{"formula": "monoclinic Pd2AlGe", "sg": "P2_1/c, #14", "xc": "PET-MAD-S 1.6 (machine-learned potential)", "unit cell volume (Z = 4) [Å³]": 252.0, "volume per atom [Å³]": 15.75}